DFT results

cubic ordered Mg₀.₂₅Cd₀.₇₅Te (space group #215), Ge substituting for Te by r2SCAN+rVV10, against HSE06's band edges -> donor ionization energy 1.71 eV, acceptor charge transition level referenced to the VBM 0.91 eV, deepest defect level measured from the nearest band edge 0.91 eV, defect PL peak position 0.74 eV, classical carrier capture barrier ΔEb 0.41 eV
tetragonal KBa₅(BO₃)₃Te (space group #140), H interstitial by r2SCAN, against HSE06's band edges -> donor ionization energy 1.79 eV, acceptor charge transition level referenced to the VBM 0.38 eV, deepest defect level measured from the nearest band edge 0.38 eV, H⁺ interstitial formation energy at the valence band edge 0.98 eV